First-principles data

- Al2Ga2GeO8 [C2/m]: DFT-PBEsol unit-cell volume (26 atoms) 274.4 Å³
- Mo6B3C [Amm2, orthorhombic]: SevenNet-0 (machine-learned potential) cell volume V 231.2 Å³, number of atoms in the cell 20
- Sc2(CN2)3 [R-3c, rhombohedral]: SCAN volume of the unit cell (hexagonal axes) 885.7 Å³, number of formula units Z 6
- Mn7Al17O32 [P-43m, cubic]: DFT-r2SCAN unit cell volume (Z = 1) 547.1 Å³
- SrGaAlS4 [P4/nbm, tetragonal]: MACE-MPA-0 (machine-learned potential) unit-cell volume 342.1 Å³, number of atoms in the cell 14, volume per atom 24.43 Å³
- Cu2ZnTiS4 [I-42m]: DFT-PBEsol unit cell volume (Z = 2) 293.5 Å³
- Bi3OsO7 [P21]: DFT-r2SCAN unit cell volume 317.9 Å³, number of atoms in the cell 22
- 1T-Nb2CS2: PBE+D3(BJ) unit-cell volume 76.68 Å³, number of atoms in the cell 5, volume per atom 15.34 Å³
- ZnSm2Y [P4mm, tetragonal]: DFT-PBEsol unit cell volume (4 atoms) 112.3 Å³, volume per atom 28.07 Å³
- Sr2Au3Al4As [P-4m2, tetragonal]: PET-OMat-S (machine-learned potential) volume of the unit cell 217.2 Å³, number of atoms in the cell 10
- double perovskite La2MnCrO6: DFT-r2SCAN cell volume 238.2 Å³, number of formula units Z 2
- KBaBi2O6 [I-42m, tetragonal]: r2SCAN+rVV10 unit cell volume 307.6 Å³, number of atoms in the cell 20